r2SCAN predicts that Ag4Ga2Al in P-1 has a Drude plasma frequency of 6.92 eV, a r.m.s. Fermi speed of 10.9 ×10⁵ m/s, an interconnect figure of merit ρλ of 11.8 ×10⁻¹⁶ Ω m², a smallest principal plasma frequency of 6.29 eV, a maximum plasma frequency of 7.31 eV and a resistivity × MFP along the best axis of 10.6 ×10⁻¹⁶ Ω m².

r2SCAN predicts that Ga1 Mg1 Rh1 in P-6m2, No. 187 has an avg. Bader charge (Mg) of 1.61 e, an avg. Bader charge (Rh) of -1.46 e and an avg. Bader charge (Ga) of -0.15 e.